DFT results

[r2SCAN+rVV10] Al(110) contact to HfSe₂ monolayer: unrelaxed separation energy per unit area = 0.638 J/m², monolayer–substrate separation = 2.579 Å, work function Φ of the contact = 4.089 eV
[r2SCAN+rVV10] Sc(101̄0) contact to ZrSe₃ monolayer (remark: the sheet didn't stay whole): unrelaxed separation energy per unit area = 5.82 J/m², monolayer–substrate separation = 1.44 Å, work function Φ of the contact = 3.66 eV, change in vacuum level upon adsorption of the 2D material = 1.66 eV
[r2SCAN+rVV10] monolayer ZrSe2 on Ti(10-11) (remark: the sheet didn't stay whole): unrelaxed separation energy per unit area = 2.616 J/m², monolayer–substrate separation = 1.797 Å, work function Φ of the contact = 4.166 eV, change in vacuum level upon adsorption of the 2D material = 0.829 eV
[r2SCAN+rVV10] Mo(110) contact to HfSe₂ monolayer: unrelaxed separation energy per unit area = 1.436 J/m², monolayer–substrate separation = 2.37 Å, work function Φ of the contact = 4.650 eV, change in vacuum level upon adsorption of the 2D material = 0.174 eV
[r2SCAN+rVV10] Ir(111) contact to GaSe monolayer: unrelaxed separation energy per unit area = 0.911 J/m², monolayer–substrate separation = 2.44 Å, work function Φ of the contact = 5.594 eV, change in vacuum level upon adsorption of the 2D material = -1.284 eV